DFT results

formula; symmetry; theory; result
Ir3 Si5 Y2; #72; PBEsol; "unit cell volume 650.8 Å³; number of formula units Z 4"
Se2 Zr1; #141; r²SCAN+D3(BJ); "unit cell volume (Z = 4) 314.8 Å³; volume per atom 26.23 Å³"
Ca1 Pb1 Sn1 Te3; #107; r²SCAN+rVV10; volume of the conventional unit cell (12 atoms) 394.0 Å³
S6 Sc4 Y1; #63; r²SCAN; conventional cell volume (Z = 4) 846.1 Å³
SmLiO2; R-3m; MACE-MPA-0 (machine-learned potential); "unit cell volume (hexagonal axes) 199.1 Å³; number of atoms in the cell 12; volume per atom 16.59 Å³"
C2 Hf1 Ti1; #59; PET-MAD-S 1.6 (machine-learned potential); "volume of the unit cell 91.14 Å³; number of atoms in the cell 8"
Al2 As1 Ga2 N3; #8; PBE; "cell volume V 223.6 Å³; number of atoms in the cell 16"
Fe2V2O7; C2/c; PBEsol; cell volume V (Z = 4) 578.7 Å³
ScFeRuSi2; I-4m2; r²SCAN; "cell volume 150.0 Å³; number of atoms in the cell 10"
NiV2O6; P-1; r²SCAN; volume of the unit cell (Z = 3) 289.2 Å³
Cd1 I7 Mn1 W1; #12; r²SCAN+U+rVV10; cell volume (Z = 4) 1429 Å³
Ba1 Hf1 Li2 Se4; #121; r²SCAN; volume of the conventional unit cell (16 atoms) 436.3 Å³
As2 Ga5 Sb3; #119; PBEsol; "cell volume V 522.5 Å³; number of formula units Z 2"
Mo5Ir; Cmmm; PBEsol; "unit-cell volume 182.3 Å³; number of formula units Z 2"
Sn2 V1; #180; r²SCAN; "unit cell volume 177.3 Å³; number of formula units Z 3"
Ga1 In1 Sb2; #156; PBE; "unit-cell volume 133.0 Å³; number of formula units Z 1"